We ran r²SCAN+rVV10 on ordered Hf₀.₅Ti₀.₅S₂ (space group P2/m, no. 10) and found that its electron mass (along b) is 0.43 m_e, its electron mass (at 3° from a) is 0.92 m_e and its electron mass (at 3° from the normal to the ab plane) is 2.3 m_e.

We ran r2SCAN on NaLi₂PaS₄ (space group P2/m, no. 10) and found that its electron mass (along b) is 4.8 m_e and its electron mass (along [101]) is 6.5 m_e.

We ran r²SCAN+U+rVV10 on NaMnInCl₄ (space group P2₁/m, no. 11) and found that its electron mass (at 6° from the normal to the ab plane) is 0.90 m_e, its electron mass (along b) is 1.1 m_e and its electron mass (at 6° from a) is 2.5 m_e.

We ran r²SCAN+U on bartelkeite (PbFeGe₃O₇(OH)₂·H₂O) and found that its electron mass (at 9° from [101]) is 0.48 m_e, its electron mass (at 4° from [10−1]) is 0.69 m_e and its electron mass (along b) is 3.4 m_e.